## intermetallic LaYSc₂Pt₄ (P4/mmm, no. 123)
r2SCAN results
volume of the unit cell (Z = 1): 161.8 Å³

## ZnCdTe2 (P-4m2)
bond-order (force field) results
volume of the unit cell: 122.4 Å³
number of atoms in the cell: 4
volume per atom: 30.61 Å³

## calcite-type AlBO₃
PBE results
volume of the unit cell (hexagonal axes, 30 atoms): 244.2 Å³

## zirconium titanium nitride Zr₂Ti₃N₅ (I4/mmm, no. 139)
RPBE results
volume of the unit cell: 219.2 Å³
number of formula units Z: 2